Simulation summary

rhenium(VII) oxide [No. 19] by r²SCAN+rVV10 => cell volume V 996.5 Å³, number of formula units Z 8, volume per atom 13.84 Å³
Ag2 Hg1 Si1 Te4 [No. 121] by DFT (PBEsol) => cell volume V (16 atoms) 489.3 Å³, volume per atom 30.58 Å³
Hg2TeS [P-4m2] by Stillinger-Weber (force field) => cell volume V 116.3 Å³, number of formula units Z 1
IrPdGeSi [Pmn21] by HISS+SOC => cell volume V 118.2 Å³, number of formula units Z 2
Fe3 Ru1 Si4 [No. 229] by DFT (r2SCAN) => cell volume V 173.1 Å³, number of atoms in the cell 16
Co5 Cu1 [No. 8] by DFT (PBE) => cell volume V (12 atoms) 132.3 Å³, volume per atom 11.03 Å³
MgV2O6 [C2/m] by DFT (PBEsol) (remark: doubtful: the cells may differ in a second way, such as a distortion that only some of them made, so their differences needn't come from the stated change) => cell volume V (18 atoms) 236.7 Å³, volume per atom 13.15 Å³
As4 O2 S1 Se3 [No. 8] by SevenNet-0+D3(BJ) (machine-learned potential) => cell volume V 409.2 Å³, number of atoms in the cell 20
P1 Pt1 Ru1 [No. 216] by SevenNet-l3i5 (machine-learned potential) => cell volume V (12 atoms) 181.1 Å³, volume per atom 15.09 Å³
Cd2 Hg2 Mg1 O5 [No. 12] by DFT (PBEsol) => cell volume V 259.1 Å³, number of atoms in the cell 20
copper monotelluride [No. 136] by DFT (PBEsol) => cell volume V 196.1 Å³, number of formula units Z 4
As1 Cl1 Se1 [No. 156] by PBEsol+D3 => cell volume V 69.82 Å³, number of atoms in the cell 3